DFT results

compound  symmetry  functional  result
CeRhSi3  I4mm  r²SCAN  elastic constant (C11) 201 GPa; elastic constant (C12) 73.4 GPa; elastic constant (C13) 79.8 GPa; elastic constant (C33) 218 GPa; elastic constant (C44) 65.8 GPa; elastic constant (C66) 63.1 GPa
Sr5AgIn4  P4/mmm  r²SCAN  elastic constant (C11) 45.7 GPa; elastic constant (C12) 22.1 GPa; elastic constant (C13) 24.3 GPa; elastic constant (C33) 44.3 GPa; elastic constant (C44) 24.5 GPa; elastic constant (C66) 29.0 GPa
Al6Ga2Ru  P-62m  r²SCAN  elastic constant (C11) 206 GPa; elastic constant (C12) 77.9 GPa; elastic constant (C13) 56.2 GPa; elastic constant (C33) 136 GPa; elastic constant (C44) 48.9 GPa
Co3P2Sr  C2/m  r²SCAN  elastic constant (C44) 73.4 GPa; elastic constant (C55) 65.9 GPa; elastic constant (C66) 77.2 GPa; elastic constant (C15) -14.4 GPa; elastic constant (C25) 9.8 GPa; elastic constant (C35) 26.3 GPa
TlC3H2Se  P-1  r²SCAN  elastic constant (C44) 7.6 GPa; elastic constant (C55) 4.7 GPa; elastic constant (C66) 8.7 GPa; elastic constant (C14) -1.5 GPa; elastic constant (C15) -0.5 GPa; elastic constant (C16) 0.1 GPa
Ba8Pd5Au  I-4  r²SCAN  elastic constant (C16) 0.1 GPa
FeLi3Na2O4  Pnnm  r2SCAN+U  elastic constant (C44) 37.3 GPa; elastic constant (C55) 61.2 GPa; elastic constant (C66) 44.8 GPa
Ba2Mo3O10  C2/m  r2SCAN+U  elastic constant (C46) -0.2 GPa